Calculated properties

According to PET-OMat-S (machine-learned potential), YCuZnGa2 [I4mm] has a min. optical phonon freq. at Γ (imag. as negative) of 77.30 cm-1.
According to r²SCAN, InBa₂PO₆ [#225] ((001)-plane biaxial strain: +1.5%) has a min. optical phonon freq. at Γ (imag. as negative) of 137.0 cm-1.
At the PET-OMat-S (machine-learned potential) level, Hg₃TeS₂ [#5] shows a min. optical phonon freq. at Γ (imag. as negative) of 23.17 cm-1.
At the r²SCAN level, In₂Ir₃CoZr₂ [#21] ((010) in-plane biaxial strain of +3%, no out-of-plane cell relaxation) shows a min. optical phonon freq. at Γ (imag. as negative) of 43.29 cm-1.
According to DFT-LDA, CIN [#160] (3 GPa) has a min. optical phonon freq. at Γ (imag. as negative) of 179.9 cm-1.
According to GGA-PBEsol, AlRu₃Nb₄ [#123] has a min. optical phonon freq. at Γ (imag. as negative) of 46.49 cm-1.
According to r²SCAN, AuCuRb₂C₄ [#47] has a min. optical phonon freq. at Γ (imag. as negative) of 25.02 cm-1.
According to r²SCAN, PtAg2Cu3 [P2/m] has a min. optical phonon freq. at Γ (imag. as negative) of 54.34 cm-1.
According to GGA-PBEsol, NbPtGa [F-43m] has a min. optical phonon freq. at Γ (imag. as negative) of 191.5 cm-1.
According to GGA-PBEsol, Zn₃MgHg₂S₆ [#8] (+6.75% shear deformation between [001] and [010]) has a min. optical phonon freq. at Γ (imag. as negative) of 20.84 cm-1.
According to GGA-PBEsol, BiBa₂I [#166] has a min. optical phonon freq. at Γ (imag. as negative) of 54.22 cm-1.
At the r²SCAN level, Sn₃Co₆V₂Ti [#71] (4 GPa) shows a min. optical phonon freq. at Γ (imag. as negative) of 60.75 cm-1.